Computed values

Crystal, Symmetry, Method, Result
ScZr5Rh6, Cmmm, r2SCAN meta-GGA, width of the energy range where the principal components of Re ε differ in sign 0.00 eV; average interband ε₂ between 800 and 2500 nm 22
Ti2MoFe6, P-3m1, r2SCAN meta-GGA, mass density 7.55 g/cm^3; energy above the convex hull of competing phases 109 meV per atom; cohesive energy 4.81 eV/atom; DOS at the Fermi level 0.54 per eV per atom